intermetallic Mg3Cu2In (P4/mmm) / rVV10 / density of states within about 0.2 eV of the Fermi level: 0.313 states/eV per atom
intermetallic YRhZn3 (P21/m) / r2SCAN / unscreened plasma energy of free electrons: 3.57 eV / least unscreened plasma energy over polarisations: 3.20 eV / lowest plasmon: 13.76 eV / plasmonic quality −ε1/ε2 at 633 nm: 0.21 / sunlight absorbed by an opaque piece: 40 % / daylight through a 10 nm film: 24 %
intermetallic HfPt6In (P4/mmm) / r2SCAN / plasma frequency: 3.52 eV / rms Fermi velocity: 3.89 ×10⁵ m/s / resistivity times mean free path: 17.4 ×10⁻¹⁶ Ω m² / lowest plasma frequency: 3.38 eV / highest plasma frequency: 3.59 eV / resistivity times mean free path along best axis: 17.1 ×10⁻¹⁶ Ω m²
Ba2BO3Cl (P-3m1) / HISS+SOC / shear modulus (Hill average): 24.36 GPa / Young's modulus (Hill average): 63.56 GPa / elastic constant C11: 112.9 GPa / elastic constant C12: 46.59 GPa / elastic constant C13: 27.89 GPa / elastic constant C33: 74.56 GPa